Calculated properties

Calculations on Rb2NaNp3S8 in Pc, monoclinic with r²SCAN+rVV10 yield an effective density of valence states at 300 K of 2.7e+20 per cm³, a distance to the next valence band of its spin of 0.00 eV and a distance to the valence top of the other spin of 0.76 eV.
With DFT (PBEsol), we obtain for Al7As5Sb2 in R3m an elastic constant C13 of 34.90 GPa, an elastic constant C33 of 129.3 GPa, an elastic constant C44 of 30.86 GPa, a Poisson's ratio (Hill average) of 0.270, a Vickers hardness (empirical estimate) of 5.361 GPa and a longitudinal speed of sound in a polycrystal of 5.377 km/s.
Calculations on TaP in Cmcm, orthorhombic with PET-MAD-S 1.6 (machine-learned potential) yield a volume of 15.0 Å³ per atom.
With PET-OMat-S+D3(BJ) (machine-learned potential), we obtain for a sheet of Hf2Zr2SnS10 in C2/m, monoclinic (2L) a cleavage energy of 0.41 J/m².
Calculations on AgAuCdSiS4 in I-4 with r2SCAN meta-GGA yield a volume of 22.1 Å³ per atom.
With r²SCAN+rVV10, we obtain for BaTa2Se6 in P-31m, trigonal a bulk modulus of 39 GPa.
With r2SCAN meta-GGA, we obtain for Y3Mg3PtCuAu in P-6, hexagonal an electrons per atom (filled shells, Y 4d) of 2.3, a band centre from the Fermi level (filled shells, Y 4d) of -2.05 eV, an electrons per atom (filled shells, Pt 5d) of 9.1, a band centre from the Fermi level (filled shells, Pt 5d) of -3.58 eV, an electrons per atom (filled shells, Cu 3d) of 9.8 and a band centre from the Fermi level (filled shells, Cu 3d) of -3.14 eV.
Calculations on GeTcS3 in P2_1/c, monoclinic with HSE06 hybrid DFT yield a calculated band gap of 0.56 eV.
With DD-RSH-CAM, we obtain for a native O interstitial in Ga(IO3)3 in P6_3, hexagonal a transition level above valence band (+2/+1) of 2.49 eV, a transition level below conduction band (+2/+1) of 3.80 eV, a transition level above valence band (+1/0) of 2.79 eV, a transition level below conduction band (+1/0) of 3.50 eV, a transition level above valence band (0/-2) of 3.51 eV and a transition level below conduction band (0/-2) of 2.78 eV.
With r²SCAN+rVV10, we obtain for C2H6CsF2Ga in C2/c, monoclinic an energy above hull of 54 meV/atom, a cohesive energy of 3.89 eV/atom and a density of 2.88 g/cm³.
With r²SCAN+rVV10, we obtain for the (010) facet of BeAl2Te4 in Amm2, orthorhombic a surface energy of 0.37 J/m².
With r2SCAN meta-GGA, we obtain for Na6OCl4 in R-3c, rhombohedral an electron mass (in the ab plane) of 0.43 m_e and an electron mass (along c) of 0.42 m_e.
With Meep, on r²SCAN with the gap of HSE06, we obtain for LaZnSbO in P4/nmm (gap: HSE06, wavelength: 365, period: 100, width: 30, height: 225) a wire-grid extinction ratio at 365 nm of 63.7 dB and a wire-grid transmittance at 365 nm of 36 %.
Calculations on NiCu4Au in C2/m, monoclinic with r2SCAN meta-GGA yield a resistivity times mean free path along worst axis of 9.46 ×10⁻¹⁶ Ω m².
Calculations on Co2Pt8ZnCd in I4/mmm, tetragonal (at a pressure of 15 GPa) with r2SCAN meta-GGA (remark: without LO-TO splitting) yield a highest zone-center phonon frequency of 274 cm⁻¹.
With SCAN+rVV10, we obtain for anti-CdI2-type Ta2C (remark: doubtful) a mean Fermi velocity of 4.496 10⁵ m/s.
Calculations on Y2AgIn in P4/mmm, tetragonal with r2SCAN meta-GGA yield a reflectance (450 nm) of 47 %, a reflectance (550 nm) of 50 %, a reflectance (633 nm) of 55 % and a reflectance (650 nm) of 55 %.
With r²SCAN+U, we obtain for LaFeGe2O7 in P2_1/c, monoclinic a net magnetic moment of 0.00 μB per atom.
Calculations on K3Y15Sn4Se14 in P-1, triclinic with r2SCAN meta-GGA yield a formation energy of -1.80 eV per atom.
Calculations on NaCdIrH6 in F-43m with MACE-MPA-0 (machine-learned potential) yield a lowest optical phonon at the zone centre (negative if imaginary) of -226.6 cm⁻¹.
With r²SCAN+rVV10, we obtain for TlHgScBr6 in P312 a field gradient Vzz (Br) of -16.2 ×10²¹ V/m², a field gradient's asymmetry (Br) of 0.42, a quadrupole coupling size (Br) of 121 MHz and a highest NQR line (Br) of 62.0 MHz.
Calculations on the (001) surface of Y3C in Immm (ending in Y over YC) with r²SCAN+rVV10 yield a work function of 3.03 eV.
With r2SCAN meta-GGA, we obtain for SrTiIr2Al in I-4m2, tetragonal an interband ε2 (3 eV) of 14 and an interband ε2 (5 eV) of 7.1.
Calculations on MgBe7S5Se3 in P3m1, trigonal with HSE06 hybrid DFT yield a mean electron effective mass of 0.50 electron masses.